Calculated properties

We ran PBEsol+DMFT on a sheet of NiCuS4 (C2/c) (2 layers) and found that its electronic specific-heat coefficient γ is 14.388 mJ/(mol K²).
When ScIrRhGa (I-4m2) is calculated with PBEsol+DMFT, the electronic specific-heat coefficient γ is 1.256 mJ/(mol K²).
When Ti6Ga2As(10-10) surface (P-62m) (slab thickness = 12.1 Å) is calculated with PBEsol+DMFT, the electronic specific-heat coefficient γ is 32.112 mJ/(mol K²).
We ran PBEsol+DMFT on Ni4Sn3Sb (C2/c) and found that its electronic specific-heat coefficient γ is 10.464 mJ/(mol K²).